{"compound": "La3VO5(OH)3", "space_group": "P21/m", "system": "(12-1) surface plane, terminated by H (out of VOH) over O, H, O2H, O, VO (out of VOH) and La", "method": "r²SCAN+U", "energy of filled surface states above the top of the valence band [eV]": 0.14, "mean in-plane tensile surface stress [N/m]": 1.4}